First-principles data

Formula; Space group; Case; Theory; Result
VOCl; Pmmn; two-dimensional structure, 1 monolayer; PBE+D3(BJ); cleaving energy 0.3 J m-2
Ti2FeC; I4mm; -; GGA-PBE; E_f -0.6 eV/atom